Simulation summary

Within r2SCAN, RuCa4O6 in R-3c is found to have a maximum phonon wavenumber of 644 cm^-1, a phonon band centre of 316 cm^-1, a Debye temperature ΘD based on the mean phonon frequency ⟨ω⟩ of 605 K, a max. phononic bandgap width of 0 cm^-1, a ZPE of 58.7 meV atom⁻¹ and a cV(298 K) of 0.623 kJ/(kg K).

IrCoTi8 in P4/m (1 + 1 superlattice) was studied in PBEsol, where its formation enthalpy equals -0.31 eV atom⁻¹.

Within r2SCAN, ZnZr2Hf in P4/mmm is found to have a C11 of 159 GPa, a C12 of 60.7 GPa, a C13 of 91.8 GPa, a C33 of 119 GPa, a C44 of 77.6 GPa and a C66 of 36.6 GPa.

ZnAuCuRh in Pmmm was studied in r2SCAN, where its reflectance at a wavelength of 450 nm equals 49 %, its reflectance at a wavelength of 550 nm equals 52 %, its reflectance at a wavelength of 633 nm equals 57 % and its reflectance at a wavelength of 650 nm equals 57 %.

Within HSE06, BaK4H6 in Cmcm is found to have a calculated lowest direct bandgap of 3.90 eV and a calculated electronic band gap Eg with SOC included of 3.86 eV.

Zn6La2SiGe in Amm2 was studied in PBEsol+D3(BJ) (remark: doubtful: it includes the strain energy of another functional's geometry), where its energy relative to the composition-weighted average of LaZn3Si and LaZn3Ge in their I4mm forms equals 0.027 meV atom⁻¹.

Mg2SrBa2 in Cmmm was studied in r2SCAN, where its orbital-resolved DOS at EF for Ba 5d (eV⁻¹ per Ba atom) equals 1.11 and its orbital-resolved DOS at EF for Sr 4d (eV⁻¹ per Sr atom) equals 1.00.

Pd3NiTi2ZrAs4 in Pm was studied in r2SCAN, where its EFG Vzz (Zr) equals -4.14 ×10²¹ V/m², its electric field gradient asymmetry η at the zirconium nucleus equals 0.99, its magnitude of the Zr quadrupole coupling constant equals 17.6 MHz, its highest Zr NQR frequency equals 4.67 MHz, its EFG Vzz (Ni) equals 0.97 ×10²¹ V/m² and its electric field gradient asymmetry η at the nickel nucleus equals 0.21.

Y2CS in R-3m was studied in r2SCANh, where its formation enthalpy equals -1.56 eV atom⁻¹.

the SrHfO3/LaScO3 interface, pseudomorphic on LaGa0.5In0.5O3(001) was studied in a dielectric-dependent hybrid+SOC (remark: this method failed a lab check: barrier for electrons), where its conduction band offset ΔEc (positive if lower in SrHfO3) equals 0.364 eV.

Within PBEsol, Ga2Te5 in I4/m (+2.4% biaxial strain in the (001) plane) is found to have an atomic volume of 31.2 A^3/atom.

Within HSE06, InZnTi4P2 in P-6m2 is found to have a calculated VBM–CBM gap of 0.00 eV.

Within r2SCAN+U, Ni3Pt3Rh4Ir2O18 in P3 is found to have a lowest optical phonon frequency at Γ of 83 cm^-1.

Ag2Mg9Ba in I4_1/amd was studied in r2SCAN, where its EFG Vzz (Ba) equals -1.92 ×10²¹ V/m², its electric field gradient asymmetry η at the barium nucleus equals 0.00, its magnitude of the Ba quadrupole coupling constant equals 10.9 MHz, its highest Ba NQR frequency equals 5.46 MHz, its EFG Vzz (Ag) equals 2.50 ×10²¹ V/m² and its electric field gradient asymmetry η at the silver nucleus equals 0.58.

Within r2SCAN with HSE06 band edges, a missing Ga atom (V(Ga)) in GaScMgO4 in Imma is found to have a zero-phonon line for electron capture in charge state -2 of 2.15 eV, a lattice reorganization energy λ (e⁻ capture, initial q = -2) of 1.23 eV, a ⟨ħω⟩ (e⁻ capture, initial q = -2) of 66 meV, a lower bound on the Huang–Rhys factor S for electron capture in charge state -2 of 18.6, a classical NMP barrier (e⁻ capture, initial charge state -2) of 0.18 eV and an emission peak energy for radiative electron capture in charge state -2 of 0.93 eV.

As measured, SnS2 (P-3m1) has a bulk modulus of 29 GPa (berndtite, single crystal, linear P-V fit to 5 GPa, static compression). Within vdW-DF3-opt2, Reuss's bound, as under hydrostatic pressure, 2H-SnS2 in P-3m1 is found to have a compression modulus of 27 GPa.